DFT results

When Ce5Ga2Ge in I4/mcm is calculated with DFT-r2SCAN (remark: the magnetic order is undecided), the largest local moment is 1.23 μ_B, the net magnetization is 0.39 T, the magnitude of the spin polarization at the Fermi level is 43 % and the energy gain of the FM state over the most stable alternative spin configuration is 1 meV per magnetic atom. When Pd$_{2}$Pt$_{8}$Ru in C2/m, No. 12 is calculated with DFT-r2SCAN, the g(E$_{F}$) is 1.24 per eV per atom. We ran DFT-r2SCAN on the (101) surface of BaCu9Ge4 in I4/mcm (ending in half a plane of Ba over Cu2Ge) and found that its avg. surface energy γ$_{s}$ is 1.22 J m⁻² and its tensile surface stress averaged over both faces and all in-plane directions is 1.0 N/m. When Ba$_{2}$S$_{6}$SiSn in C2, No. 5 is calculated with DFT-PBEsol, the hole effective mass (harmonic mean over directions) is 1.145 m0 and the median energy of optical transitions is 5.825 eV. We ran DFT-r2SCAN on the 193Ir nuclear gamma resonance (NGR) spectrum of Ir$_{5}$Ni$_{2}$Y$_{2}$ in R-3m, No. 166 and found that its average Mössbauer isomer shift (IS) referenced to iridium metal is 1.24 mm/s. We ran r²SCAN+U on O$_{14}$P$_{4}$PbV$_{2}$ in P-1, No. 2 and found that its electron effective mass at 9° from [01−1] is 8.6 m0 and its electron effective mass at 9° from the normal to the bc plane is 31 m0. We ran DD-RSH-CAM on C5H10N2NiO8 in P-1 (at 4 GPa) and found that its magnetization M is 0.08 μB per atom. When Bi$_{2}$Ca$_{3}$Cu$_{4}$O$_{12}$Sr$_{2}$ in I4/mmm, No. 139 is calculated with DFT-r2SCAN, the atomic volume is 13.5 Å³ per atom.